[r2SCAN] LiSrTa2O6(OH) (#40): highest frozen-ion linear electro-optic coefficient = 1.17 pm/V